Computed values

Crystal, Symmetry, Functional, Result
titanium trisulphide, "P2_1/m, No. 11", vdW-DF-cx, interlayer sliding barrier 2.22 meV/Å^2
Ta2SeS2, R3m, r²SCAN+rVV10, interlayer sliding barrier 1.85 meV/Å^2; interlayer sliding barrier (at the harder gap if there are two) 1.85 meV/Å^2
ordered Zr0.5Ti0.5Te3, "Pm, No. 6", r²SCAN+rVV10, interlayer sliding barrier 2.44 meV/Å^2; interlayer sliding barrier (at the harder gap if there are two) 2.44 meV/Å^2
MgS4Ti2, "P3m1, No. 156", vdW-DF-cx, interlayer sliding barrier 1.04 meV/Å^2; interlayer sliding barrier (at the harder gap if there are two) 1.04 meV/Å^2